According to r2SCAN meta-GGA, Ca2PtGeSi2 (Fmmm) has an E_above_hull of 9 meV atom⁻¹, a crystal binding energy relative to isolated atoms of 4.67 eV per atom, a total DOS at the Fermi energy of 0.32 per eV per atom, a γ_band of 4.56 mJ/(mol K²), a calculated density of 5.28 g/cm^3 and a formation energy E_f calculated with spin–orbit coupling (SOC) of -0.821 eV per atom.

According to r²SCAN, harmonic, at constant volume, Sr3Ga2O6 (I4/mmm) has a molar heat capacity at constant volume at 298 K (harmonic, r²SCAN) of 228 J/(mol K).

At the r2SCAN meta-GGA level, LaCoRhAs2 (P4/nmm) shows an E_above_hull of 82 meV atom⁻¹, a crystal binding energy relative to isolated atoms of 4.84 eV per atom, a total DOS at the Fermi energy of 0.51 per eV per atom, a γ_band of 6.00 mJ/(mol K²) and a calculated density of 8.34 g/cm^3.

At the r²SCAN+rVV10 level, Ba2SnSe2S2 (P21/m) shows a phonon entropy at 50 K of 53.9 J/(mol K), a phonon entropy at 100 K of 125.3 J/(mol K), a phonon entropy at 200 K of 224.0 J/(mol K), a phonon entropy at 298 K of 288.4 J/(mol K), a phonon entropy at 600 K of 407.4 J/(mol K) and a phonon entropy at 1000 K of 495.6 J/(mol K).